formula & space group & method & result \\
\hline
Al6 Cu1 La2 Zn1 & No. 99 & LAK & unit cell volume 203.9 Å³; number of formula units Z 1; volume per atom 20.39 Å³ \\
Au4 K4 S3 Se1 & No. 6 & DFT-PBEsol & cell volume 373.8 Å³; number of formula units Z 1; volume per atom 31.15 Å³ \\
AgMnO2 & P-1 & PET-OMat-S (machine-learned potential) & unit-cell volume (4 atoms) 52.73 Å³ \\
NiCN2 & R-3m & PET-OMat-S (machine-learned potential) & cell volume (hexagonal axes) 118.1 Å³; number of formula units Z 3 \\
ordered Ba3SbI1.5Br0.5 & No. 12 & r²SCAN+rVV10 & conventional cell volume (24 atoms) 1016 Å³ \\
MnFeNi6 & P4/mmm & MEAM (force field) & cell volume 90.18 Å³; number of atoms in the cell 8; volume per atom 11.27 Å³ \\
Ag1 Ga1 Mg2 S4 & No. 31 & DFT-HSE06 & volume of the conventional unit cell (Z = 2) 357.3 Å³; volume per atom 22.33 Å³ \\
Mg4Bi & P-3m1 & DFT-r2SCAN & unit cell volume (5 atoms) 123.9 Å³; volume per atom 24.78 Å³ \\
Ag1 In1 Li2 & No. 216 & RPBE+SOC & volume of the conventional unit cell (Z = 4) 299.7 Å³; volume per atom 18.73 Å³ \\
Ni2In-type CaF2 & - & DFT-r2SCAN & unit cell volume (6 atoms) 72.06 Å³; volume per atom 12.01 Å³ \\
BaO & P42/mnm & DFT-r2SCAN & unit cell volume (Z = 4) 215.8 Å³ \\
bulk Janus 3R-MoSSe & - & PBE+D3(BJ) & unit-cell volume (hexagonal axes, Z = 3) 164.7 Å³ \\
I4 Pd1 Pt1 & No. 155 & HSE06+D3 & cell volume V (hexagonal axes, Z = 9) 1858 Å³ \\
Al2 B2 N4 O1 Zn1 & No. 4 & DFT-r2SCAN & conventional cell volume 193.8 Å³; number of formula units Z 2; volume per atom 9.690 Å³ \\
Ge3 Si1 Sn1 & No. 44 & DFT-HSE06 & conventional cell volume 489.7 Å³; number of formula units Z 4 \\
Cs1 Mn1 O4 Rb2 & No. 82 & DFT-PBEsol & cell volume (Z = 2) 364.4 Å³; volume per atom 22.77 Å³ \\
Cr2 Hf1 O8 & No. 2 & r²SCAN+rVV10 & volume of the unit cell (Z = 2) 321.0 Å³; volume per atom 14.59 Å³ \\
Hf1 Mg1 O3 & No. 148 & r²SCAN+rVV10 & cell volume (hexagonal axes, 30 atoms) 341.1 Å³; volume per atom 11.37 Å³ \\
Ag3 Ba1 Ga1 Se4 & No. 23 & DFT-r2SCAN & cell volume V (18 atoms) 437.8 Å³ \\
Cu2 Se4 Si1 Zn1 & No. 121 & DFT-r2SCAN & unit-cell volume (Z = 2) 337.9 Å³ \\
Al1 Cs1 Hg1 P2 & No. 12 & DFT-r2SCAN & volume of the conventional unit cell 596.6 Å³; number of formula units Z 4 \\
LiF & Fm-3m & DFT (LDA) & unit cell volume 61.98 Å³; number of atoms in the cell 8; volume per atom 7.747 Å³ \\
Ti6InSn & P-6m2 & DFT-HSE06 & volume of the unit cell (Z = 1) 141.7 Å³; volume per atom 17.71 Å³ \\
Ca1 Cd1 O8 W2 & No. 82 & DFT-HSE06 & cell volume (Z = 2) 309.1 Å³ \\